First-principles data

[r²SCAN] ordered In₀.₅Ga₀.₂₅Al₀.₂₅As [Cm]: unit cell volume (16 atoms) = 407.7 Å³
[GGA-PBEsol] MoAl [Fd3̄m]: volume of the unit cell (Z = 8) = 235.4 Å³
[DFT-LDA] ordered Si₀.₅Ge₀.₅SSe [C2/m]: unit cell volume (12 atoms) = 238.0 Å³, volume per atom = 19.83 Å³
[r2SCAN+U] NaCuCo₂F₈ [Cmmm]: cell volume V = 280.3 Å³, number of formula units Z = 2